Simulation summary

Calculations on cubic Cu3NbSe4(110) grown on tetragonal Ga2AsP(100) [zincblende (110)] with r²SCAN+rVV10 yield a shortest distance across of 2.20 Å.

Calculations on Ga5NP4 (I-4) with PET-OMAD-S (machine-learned potential) yield a volume of 17.9 Å³/atom.